Formula; Space group; System; Theory; Remark; Result
Ag3Cu2NiSn2; R3m; at 16 GPa; GGA-PBEsol; -; DOS within ~0.2 eV of E_F 0.291 states/eV per atom
CsPbI2Br; I4/mcm; -; r2SCAN shifted to the HSE06 gap with spin–orbit coupling; -; "ordinary refractive index at 589 nm 2.78; refractive index for 589 nm light polarised parallel to the c-axis 2.48"
MgTi2MnIr2Ga2; No. 115; -; r²SCAN; -; average spin moment per Mn atom including induced moments 4.52 μ_B
Mn2FeSn3; Cmmm; -; GGA-PBEsol; -; volume 18 Å3/atom
AgTiTeO6; No. 15; -; r²SCAN; -; formation energy -1.6 eV/atom
ScSn5; No. 65; Sn-119 Moessbauer spectrometry; r²SCAN; -; ⟨δ⟩ relative to CaSnO3 or SnO2 2.64 mm/s
Tl2PtBr4Cl2; No. 12; -; r2SCAN+rVV10; -; "V_zz at the Tl nucleus 1.93 ×10²¹ V/m²; EFG asymmetry parameter η at the Tl site 0.17; V_zz at the Br nucleus 53.3 ×10²¹ V/m²; EFG asymmetry parameter η at the Br site 0.03; Br quadrupolar coupling constant C_Q (absolute value) 398 MHz; Br NQR frequency ν_NQR (highest line) 199 MHz"
LuScSi; I4/mmm; -3% biaxial strain in the (001) plane; rMS-RPBEl; -; volume 21 Å3/atom
Y2RhSn; No. 123; -; r²SCAN; -; "nearest-neighbour bond length d(Y–Rh) 2.97 angstrom; nearest-neighbour bond length d(Y–Sn) 3.31 angstrom"
LiV(PO4)F; P-1; -; r2SCAN+U; -; "shear modulus 54.5 GPa; E 136 GPa; transverse contraction ratio 0.24; ρ_calc 3.27 g/cc; bulk modulus B 85.6 GPa; elastic anisotropy (universal index) 0.68"
cubic zinc hexafluorozirconate; -; electrons in the conduction band; HSE06 with spin–orbit coupling; The electrons are so heavy that they may hop rather than move in bands, which the calculation assumes; "maximum power factor divided by relaxation time at 300 K 7.0 ×10¹⁰ W/(m K² s); maximum power factor divided by relaxation time at 600 K 5.7 ×10¹⁰ W/(m K² s); maximum power factor divided by relaxation time at 900 K 5.1 ×10¹⁰ W/(m K² s)"
Ti2PtAu; No. 123; -; r²SCAN; -; "⟨q_Bader⟩(Ti) 1.36 e; ⟨q_Bader⟩(Pt) -1.48 e; ⟨q_Bader⟩(Au) -1.24 e"